Crystal & Symmetry & Case & Method & Remark & Effective mass of electrons [m_0] & observed \\
\hline
PbAg$_{2}$GeTe$_{4}$ & Ama2, #40 & (001) in-plane biaxial strain of -2.4%, no out-of-plane cell relaxation & optB88-vdW & - & 0.50 & - \\
GaP & - & - & LDA+SOC & - & 0.30 & electron mass = 0.25 m_e (n-type, cyclotron mass, B along [100], pulsed-field cyclotron resonance) \\
SnBaNa$_{2}$S$_{4}$ & I$\bar{4}$2m, #121 & - & DFT-r2SCAN & - & 0.49 & - \\
Pb2TiSnO6 & I4mm & - & DFT-r2SCAN & - & 0.83 & - \\
4H-PbI2 & P63mc & sheet, 1 layer & DFT (LDA) & - & 0.25 & - \\
ordered Sc$_{0.5}$In$_{0.5}$N & P$\bar{4}$m2, #115 & (001)-plane biaxial strain: +1% & optB88-vdW & - & 0.27 & - \\
Ag3In2BiO6 & C2/m & - & PBE+D3(BJ) & - & 0.95 & - \\
ScInYN3 & P3m1 & - & PW91 & - & 0.47 & - \\
NbAgO$_{3}$ & R3c, #161 & - & DFT-r2SCAN & - & 1.30 & - \\
Sr$_{4}$LiB$_{3}$N$_{6}$ & Im$\bar{3}$m, #229 & - & r2SCAN+rVV10 & - & 0.40 & - \\
GaAs & - & applied [110]–[001] shear of +1.5% & mBJ+SOC & - & 0.08 & unstrained GaAs (F-43m): electron mass = 0.0665 m_e (bulk) \\
antifluorite K$_{2}$Te & - & - & DFT-PBE & - & 0.29 & - \\
chalcopyrite AlCuS$_{2}$ & - & - & DFT-r2SCAN & - & 0.40 & electron mass = 0.12 m_e (single crystal, exciton reflectivity analysis) \\
antifluorite Li$_{2}$Te & - & - & LDA+SOC & - & 0.34 & - \\
NaN3 & R-3m & - & DFT-r2SCAN & - & 1.49 & - \\
wurtzite ZnO & P63mc & - & DFT-PBEsol & - & 0.14 & electron mass = 0.27 m_e (mean value) \\
cubic perovskite NbKO$_{3}$ & - & - & DFT-r2SCAN & - & 0.46 & - \\
anatase TiO$_{2}$ & - & - & GFN1-xTB (tight binding) & doubtful & 1.04 & electron mass = 1 m_e (anatase, single crystal) \\
bct C & I4/mmm, #139 & - & DFT-PBE & - & 0.40 & C (diamond, Fd-3m): electron mass = 0.386 m_e (single crystal, conductivity, time-resolved cyclotron resonance) \\
HfS$_{3}$ & P2$_{1}$/m, #11 & nanosheet, layer count 2 & GLLB-SC & - & 0.44 & - \\
ordered Ga$_{0.5}$Al$_{0.5}$P & P$\bar{4}$m2, #115 & (001)-plane biaxial strain: +1% & DFT-PBEsol & - & 0.29 & - \\
3C-SiC & F-43m & -1% uniaxial strain along [110] & PBE+D3(BJ) & - & 0.28 & unstrained SiC (zincblende, F-43m): electron mass = 0.31 m_e \\
AlAs & - & (111)-plane biaxial strain: -2% & DFT-PBEsol & - & 0.31 & unstrained AlAs (F-43m): electron mass = 0.35 m_e (density-of-states, approximate) \\
O3-NaScO2 & R-3m & +1% biaxial strain in the (0001) plane & DFT-r2SCAN & - & 1.20 & - \\
BiSb5Te9 & - & sheet & WC & - & 0.09 & - \\
InNaO$_{2}$ & R$\bar{3}$m, #166 & ε_[0001] = -1.5%, uniaxial & PBE+D4 & - & 0.27 & - \\
BiMnLi & P4/nmm, #129 & - & r2SCAN+rVV10 & - & 0.70 & - \\
rutile MgF$_{2}$ & P4$_{2}$/mnm, #136 & - & GLLB-SC & - & 0.60 & - \\
c-BP & - & at p = 2 GPa & TPSS & - & 0.30 & BP (zincblende, F-43m) at ambient pressure: electron mass = 0.67 m_e (300 K) \\
Li$_{3}$As & Fm$\bar{3}$m, #225 & constrained to the Li$_{3}$Sb lattice & DFT-PBE & - & 0.39 & - \\
YAlO$_{3}$ & P3m1, #156 & - & DFT-PBE & - & 0.40 & - \\
InOI & Cmcm, #63 & - & DFT-r2SCAN & - & 0.27 & - \\